Calculated properties

triclinic Mn2VS4 (#2), at T = 600 K; r2SCAN (remark: metallic, and in good metals electrons carry most of the heat; the lattice part leaves out scattering by electrons, so may be too high); grain-interior phonon thermal conductivity parallel to a at 100 nm grain size: 2.3 W/m·K; intragrain lattice thermal conductivity along b for a grain size of 100 nm: 2.4 W/m·K; lattice thermal conductivity along the c axis within a single 100 nm grain: 2.5 W/m·K
cotunnite HfO2 (Pnma), at 600 K; r2SCAN; grain-interior phonon thermal conductivity parallel to a at 100 nm grain size: 3.6 W/m·K; intragrain lattice thermal conductivity along b for a grain size of 100 nm: 4.3 W/m·K; lattice thermal conductivity along the c axis within a single 100 nm grain: 3.0 W/m·K
Sr2VO4Cl (Pbcm), at 300 K; r2SCAN; grain-interior phonon thermal conductivity parallel to a at 100 nm grain size: 1.5 W/m·K; intragrain lattice thermal conductivity along b for a grain size of 100 nm: 2.1 W/m·K; lattice thermal conductivity along the c axis within a single 100 nm grain: 1.7 W/m·K
monoclinic Pb3TiO5 (#4), at T = 300 K; r2SCAN; grain-interior phonon thermal conductivity parallel to a at 100 nm grain size: 0.96 W/m·K; intragrain lattice thermal conductivity along b for a grain size of 100 nm: 0.74 W/m·K; lattice thermal conductivity along the c axis within a single 100 nm grain: 1.0 W/m·K
tetragonal Ca8P5Cl (#82), at T = 300 K; r2SCAN; grain-interior phonon thermal conductivity parallel to a at 100 nm grain size: 1.6 W/m·K; intragrain lattice thermal conductivity along b for a grain size of 100 nm: 1.6 W/m·K; lattice thermal conductivity along the c axis within a single 100 nm grain: 1.8 W/m·K
monoclinic Cu2HgSiTe3Se (#8), at T = 300 K; r2SCAN+rVV10; grain-interior phonon thermal conductivity parallel to a at 100 nm grain size: 1.2 W/m·K; intragrain lattice thermal conductivity along b for a grain size of 100 nm: 1.1 W/m·K; lattice thermal conductivity along the c axis within a single 100 nm grain: 0.97 W/m·K
NaScGe2O6 pyroxene, at T = 600 K; r2SCAN; grain-interior phonon thermal conductivity parallel to a at 100 nm grain size: 1.4 W/m·K; intragrain lattice thermal conductivity along b for a grain size of 100 nm: 1.6 W/m·K; lattice thermal conductivity along the c axis within a single 100 nm grain: 2.2 W/m·K
Sr6MnN5 (P63/mcm), at 300 K; r2SCAN; grain-interior phonon thermal conductivity parallel to a at 100 nm grain size: 1.8 W/m·K; intragrain lattice thermal conductivity along b for a grain size of 100 nm: 1.8 W/m·K; lattice thermal conductivity along the c axis within a single 100 nm grain: 2.1 W/m·K